At the vdW-DF level, pyrite-type OsS2 shows a unit-cell volume (12 atoms) of 192.1 Å³.
At the SevenNet-0 (machine-learned potential) level, NbMn2 (P6_3/mmc, hexagonal) shows a volume of the unit cell of 159.0 Å³, a number of formula units Z of 4 and a volume per atom of 13.25 Å³.
At the r2SCAN+SOC level, LaAu2Si2 (I4/mmm, tetragonal) shows a conventional cell volume of 194.8 Å³ and a number of atoms in the cell of 10.
At the r2SCAN level, Bi2FeO6 (P321, trigonal) shows a unit cell volume of 349.9 Å³ and a number of atoms in the cell of 27.
At the r2SCAN level, CaRuBi (P4/nmm) shows a conventional cell volume of 145.3 Å³ and a number of atoms in the cell of 6.
According to r2SCAN, Au3GeBi2 (Imm2, orthorhombic) has a volume of the conventional unit cell of 272.0 Å³ and a number of atoms in the cell of 12.
According to rev-vdW-DF2, chalcostibite CuSbS2 has a conventional cell volume of 333.9 Å³ and a number of atoms in the cell of 16.
At the r2SCAN level, Mn5Fe2 (C2/c, monoclinic) shows a cell volume V of 372.7 Å³ and a number of atoms in the cell of 28.
According to PBEsol+D3, scheelite-type KO4I has a conventional cell volume (Z = 4) of 398.5 Å³.
At the WC level, wurtzite InN shows a cell volume of 61.78 Å³ and a number of formula units Z of 2.
According to r2SCAN, InAl3P2Sb2 (Cmm2, orthorhombic) has a unit cell volume (16 atoms) of 414.7 Å³.
According to MACE-MPA-0 (machine-learned potential), ScHf2N2 (Immm, orthorhombic) has a unit-cell volume (10 atoms) of 139.3 Å³.
At the PBEsol level, GaAl3Sb4 (P3m1, trigonal) shows a unit cell volume (8 atoms) of 233.1 Å³.
At the Stillinger-Weber (force field) level, ZnCd4S5 (I-4, tetragonal) shows a volume of the unit cell of 475.5 Å³, a number of formula units Z of 2 and a volume per atom of 23.77 Å³.
According to MACE-MPA-0 (machine-learned potential), Ag2BiGaO4 (P-3m1, trigonal) has a conventional cell volume of 124.0 Å³ and a number of formula units Z of 1.
At the LAK level, NiAs-type AlAs (P63/mmc) shows a volume of the unit cell of 73.27 Å³ and a number of formula units Z of 2.
According to HSE06, Fe3Ir (Pm-3n, cubic) has a volume of the conventional unit cell of 106.2 Å³, a number of atoms in the cell of 8 and a volume per atom of 13.28 Å³.
According to r2SCAN, WMo2N6 (Cmcm, orthorhombic) has a volume of the conventional unit cell of 340.9 Å³, a number of formula units Z of 4 and a volume per atom of 9.470 Å³.
At the MACE-MPA-0 (machine-learned potential) level, MgRu2Al3 (P4/mmm, tetragonal) shows a unit-cell volume (6 atoms) of 90.34 Å³.
At the PBE+D3(BJ) level, TiS2 (P-3m1, trigonal) shows a volume of the conventional unit cell (Z = 1) of 53.79 Å³ and a volume per atom of 17.93 Å³.
According to r2SCAN+rVV10, Sn(SO4)F2 (P4/n, tetragonal) has a unit cell volume (Z = 2) of 265.8 Å³.
At the PET-MAD-S 1.6 (machine-learned potential) level, BaMg2Bi2 (I4/mmm, tetragonal) shows a unit cell volume (10 atoms) of 326.5 Å³.
According to PET-OMAD-S (machine-learned potential), W3Ta4Mo5 (Imm2, orthorhombic) has a volume of the unit cell of 386.1 Å³ and a number of atoms in the cell of 24.
According to PBEsol, In3PAs2 (I-4m2, tetragonal) has a volume of the unit cell of 327.5 Å³ and a number of atoms in the cell of 12.
At the r2SCAN level, HfTiO4 (I4_1/a, tetragonal) shows a cell volume (24 atoms) of 254.7 Å³.
According to PBEsol, layered hexagonal ScN has a volume of the conventional unit cell of 52.79 Å³ and a number of formula units Z of 2.
At the HSE06 level, Ga4Al2PSb2As3 (P1, triclinic) shows a unit cell volume (12 atoms) of 292.0 Å³.
At the SevenNet-l3i5 (machine-learned potential) level, NbCoP (Pnma, orthorhombic) shows a volume of the unit cell (Z = 4) of 154.8 Å³.
According to PBE, PtPdGeSi (Pmc2_1, orthorhombic) has a volume of the unit cell of 128.2 Å³ and a number of atoms in the cell of 8.
According to PBEsol, Mg4GaPb (P4/mmm, tetragonal) has a unit-cell volume (6 atoms) of 146.1 Å³.
According to r2SCAN, Ti4NbCN4 (R3m, rhombohedral) has a unit cell volume (hexagonal axes, 30 atoms) of 296.8 Å³ and a volume per atom of 9.895 Å³.
At the PBEsol level, Mg5HgO6 (C2/m, monoclinic) shows a volume of the unit cell of 247.1 Å³ and a number of atoms in the cell of 24.